First-principles data

BiMoSb [C2/m, monoclinic] was studied in r2SCAN+rVV10, where its unit cell volume equals 303.4 Å³ and its number of atoms in the cell equals 12.

Within r2SCAN+U, F6Na4Ni [R-3c, rhombohedral] is found to have a unit cell volume (hexagonal axes, Z = 6) of 794.6 Å³.

Bi3Rh [Pnma, orthorhombic] was studied in r2SCAN+rVV10, where its unit cell volume (16 atoms) equals 431.0 Å³ and its volume per atom equals 26.94 Å³.

MgO6Sn2W [R3m, rhombohedral] was studied in r2SCAN+rVV10, where its unit cell volume (hexagonal axes, Z = 3) equals 388.5 Å³.

Within r2SCAN+SOC, HfOSTi [P-3m1, trigonal] is found to have a unit cell volume (Z = 2) of 106.0 Å³.

Within GGA-PBEsol, PtRu2W [Amm2, orthorhombic] is found to have a unit cell volume (Z = 4) of 229.2 Å³ and a volume per atom of 14.33 Å³.

Within r2SCAN meta-GGA, Fe2Pd8Zn [C2/m] is found to have a unit cell volume (Z = 2) of 317.7 Å³.

Within r2SCAN meta-GGA, NO5Sc5 [Cm, monoclinic] is found to have a unit cell volume (22 atoms) of 258.1 Å³.